DFT results

At the diffusion Monte Carlo on cohesion (with LDA's fixed nodes, against r2SCAN) level, Ba(IO$_3$)$_2$ (P$\bar{3}$) shows a diffusion Monte Carlo correction to the cohesive energy of -0.12 eV atom⁻¹.
According to r2SCAN meta-GGA, Yb$_2$Sn$_2$O$_7$ pyrochlore (temperature: 300 K) has a third-order force as a percentage of the second-order force for classical thermal displacements of 14, a four-phonon percentage of the total scattering rate of heat-carrying phonons of 7 and a percentage of lattice thermal conductivity from wave-like tunnelling of 11.